Calculated properties

According to Boltzmann equation in r²SCAN+D4, hexagonal W2SeS3 in P6_3/mmc has a share of the lattice thermal conductivity that is tunnelling between modes at 300 K by the Boltzmann equation in r2SCAN of 1.00 %, a mean lattice thermal conductivity at 300 K by the Boltzmann equation in r2SCAN of 51.19 W/(m K), a mean width of the phonons, as a share of their frequency, in r2SCAN with dispersion forces at 300 K of 0.2 %, a lattice thermal conductivity in its worst direction at 300 K by the Boltzmann equation in r2SCAN of 2.45 W/(m K) and a ratio of the lattice thermal conductivity in r2SCAN with dispersion forces at 300 K in the best direction to that in the worst of 30.9.

At the Boltzmann equation in r²SCAN level, tetragonal ZnBeSe2 in I-42d shows a share of the lattice thermal conductivity that is tunnelling between modes at 300 K by the Boltzmann equation in r2SCAN of 0.98 %, a ratio of the best direction's lattice thermal conductivity to the worst's at 300 K by the Boltzmann equation in r2SCAN of 1.02, a lattice thermal conductivity in its worst direction at 300 K by the Boltzmann equation in r2SCAN of 17.72 W/(m K), a mean width of the phonons, as a share of their frequency, at 300 K by the Boltzmann equation in r2SCAN of 0.55 % and a mean lattice thermal conductivity at 300 K by the Boltzmann equation in r2SCAN of 17.85 W/(m K).

According to Boltzmann equation in r²SCAN, triclinic Na3B7O12 in P-1 has a share of the lattice thermal conductivity that is tunnelling between modes at 300 K by the Boltzmann equation in r2SCAN of 32.80 %, a ratio of the best direction's lattice thermal conductivity to the worst's at 300 K by the Boltzmann equation in r2SCAN of 1.54, a lattice thermal conductivity in its worst direction at 300 K by the Boltzmann equation in r2SCAN of 1.47 W/(m K), a mean width of the phonons, as a share of their frequency, at 300 K by the Boltzmann equation in r2SCAN of 3.55 % and a mean lattice thermal conductivity in r2SCAN at 300 K of 1.82 W/(m K).

At the Boltzmann equation in r²SCAN level, scheelite-type BaMoO4 in I41/a shows a share of the lattice thermal conductivity that is tunnelling between modes at 300 K by the Boltzmann equation in r2SCAN of 8.92 %, a ratio of the best direction's lattice thermal conductivity to the worst's at 300 K by the Boltzmann equation in r2SCAN of 1.24, a lattice thermal conductivity in its worst direction at 300 K by the Boltzmann equation in r2SCAN of 2.23 W/(m K), a mean width of the phonons, as a share of their frequency, at 300 K by the Boltzmann equation in r2SCAN of 2.36 % and a mean lattice thermal conductivity in r2SCAN at 300 K of 2.6 W/(m K).

At the Boltzmann equation in r²SCAN+rVV10 level, trigonal NiGa2S4 in P-3m1 shows a share of the lattice thermal conductivity that is tunnelling between modes at 300 K by the Boltzmann equation in r2SCAN of 0.00 % and a mean width of the phonons, as a share of their frequency, in r2SCAN with dispersion forces at 300 K of 0.8 %.

At the Boltzmann equation in r²SCAN+rVV10 level, tetragonal Ga2GeTe in I-42d shows a share of the lattice thermal conductivity that is tunnelling between modes at 300 K by the Boltzmann equation in r2SCAN of 1.45 %, a ratio of the best direction's lattice thermal conductivity to the worst's at 300 K by the Boltzmann equation in r2SCAN of 1.16, a lattice thermal conductivity in its worst direction at 300 K by the Boltzmann equation in r2SCAN of 9.56 W/(m K), a mean width of the phonons, as a share of their frequency, at 300 K by the Boltzmann equation in r2SCAN of 0.90 % and a mean lattice thermal conductivity in r2SCAN with dispersion forces at 300 K of 10.6 W/(m K).

At the Boltzmann equation in r²SCAN level, cubic Ba2ZnTeO6 in Fm-3m shows a share of the lattice thermal conductivity that is tunnelling between modes at 300 K by the Boltzmann equation in r2SCAN of 6.24 %, a ratio of the best direction's lattice thermal conductivity to the worst's at 300 K by the Boltzmann equation in r2SCAN of 1.00, a lattice thermal conductivity in its worst direction at 300 K by the Boltzmann equation in r2SCAN of 4.45 W/(m K), a mean width of the phonons, as a share of their frequency, at 300 K by the Boltzmann equation in r2SCAN of 2.21 % and a mean lattice thermal conductivity in r2SCAN at 300 K of 4.45 W/(m K).

At the Boltzmann equation in r²SCAN level, triclinic Sr3Ga4O9 in P-1 shows a share of the lattice thermal conductivity that is tunnelling between modes at 300 K by the Boltzmann equation in r2SCAN of 21.33 %, a ratio of the best direction's lattice thermal conductivity to the worst's at 300 K by the Boltzmann equation in r2SCAN of 1.40, a lattice thermal conductivity in r2SCAN at 300 K in the worst direction of 1.75 W/(m K), a mean width of the phonons, as a share of their frequency, at 300 K by the Boltzmann equation in r2SCAN of 2.65 % and a mean lattice thermal conductivity at 300 K by the Boltzmann equation in r2SCAN of 2.12 W/(m K).

Measurements on La2S3 (phase not stated) find a thermal conductivity of 2.3 W/(m K) (293 K). According to Boltzmann equation in r²SCAN+rVV10, α-La2S3 has a share of the lattice thermal conductivity that is tunnelling between modes at 300 K by the Boltzmann equation in r2SCAN of 7.00 %, a ratio of the best direction's lattice thermal conductivity to the worst's at 300 K by the Boltzmann equation in r2SCAN of 1.88, a lattice thermal conductivity in its worst direction at 300 K by the Boltzmann equation in r2SCAN of 2.05 W/(m K), a mean width of the phonons, as a share of their frequency, at 300 K by the Boltzmann equation in r2SCAN of 1.80 % and a mean lattice thermal conductivity at 300 K by the Boltzmann equation in r2SCAN of 2.85 W/(m K).

According to Boltzmann equation in r²SCAN, monoclinic AlRuO4 in P2_1/c has a share of the lattice thermal conductivity that is tunnelling between modes at 300 K by the Boltzmann equation in r2SCAN of 1.25 % and a mean width of the phonons, as a share of their frequency, at 300 K by the Boltzmann equation in r2SCAN of 0.92 %.

At the Boltzmann equation in r²SCAN+rVV10 level, chalcopyrite ZnGeSb2 shows a share of the lattice thermal conductivity that is tunnelling between modes at 300 K by the Boltzmann equation in r2SCAN of 0.85 %, a ratio of the best direction's lattice thermal conductivity to the worst's at 300 K by the Boltzmann equation in r2SCAN of 1.04, a lattice thermal conductivity in its worst direction at 300 K by the Boltzmann equation in r2SCAN of 16.27 W/(m K), a mean width of the phonons, as a share of their frequency, in r2SCAN with dispersion forces at 300 K of 0.6 % and a mean lattice thermal conductivity at 300 K by the Boltzmann equation in r2SCAN of 16.73 W/(m K).

According to Boltzmann equation in r²SCAN, monoclinic SbO(PO4) in C2/c has a share of the lattice thermal conductivity that is tunnelling between modes at 300 K by the Boltzmann equation in r2SCAN of 3.99 %, a ratio of the best direction's lattice thermal conductivity to the worst's at 300 K by the Boltzmann equation in r2SCAN of 1.88, a lattice thermal conductivity in its worst direction at 300 K by the Boltzmann equation in r2SCAN of 4.77 W/(m K), a mean width of the phonons, as a share of their frequency, at 300 K by the Boltzmann equation in r2SCAN of 1.79 % and a mean lattice thermal conductivity in r2SCAN at 300 K of 6.53 W/(m K).